r²SCAN+rVV10 gives the (101) face of zirconium tritelluride (ZrTe<sub>3</sub>) in P2<sub>1</sub>/m (Te-terminated, with Zr, Te, Te and Te beneath) a work function Φ of 4.56 eV.

GGA-PBEsol gives a slab cut parallel to the (100) plane of AgPd<sub>8</sub> (t<sub>film</sub> ≈ 8 Å, surface ∥ parent {110}_cubic, outermost Pd → Co) a work function Φ of 4.32 eV.

r²SCAN gives the (10-11) surface of Y10Ge3Sb3 in P-62m (ending in Sb over Y) a work function Φ of 3.31 eV.

r²SCAN+rVV10 gives the (001) face of Cu<sub>2</sub>HgSSnTe<sub>3</sub> in Cm (terminated by half a plane of Cu, with Te beneath) a work function Φ of 4.90 eV.

r²SCAN gives the (10-10) surface of ScIn2N3 in P-3m1 (5.6 Å film) a work function Φ of 5.19 eV.

r²SCAN predicts that the (20-1) face of MoZr<sub>5</sub> in C2/m (Zr-terminated, with Zr and Zr beneath) has a work function Φ of 4.01 eV.

r²SCAN gives the (01-15) face of Mo<sub>2</sub>Ti<sub>2</sub>V in R-3m a work function Φ of 4.51 eV.

r²SCAN gives the (0001) face of Ba<sub>3</sub>O<sub>9</sub>Sc<sub>2</sub>Ta in P-3m1 (Ba-terminated, with 3 O beneath) a work function Φ of 5.40 eV.

r²SCAN gives the (011) face of Au<sub>3</sub>CsGa<sub>2</sub> in Pnma a work function Φ of 3.02 eV.

r²SCAN predicts that the (0001) surface of NbMn2 in P63/mmc (ending in Nb over Mn) has a work function Φ of 4.26 eV.

HSE gives the (11-20) surface of LaPdAuIn in R3m (7.1 Å film) a work function Φ of 3.12 eV.

r²SCAN predicts that the (211) face of RuTcY in Imma has a work function Φ of 3.54 eV.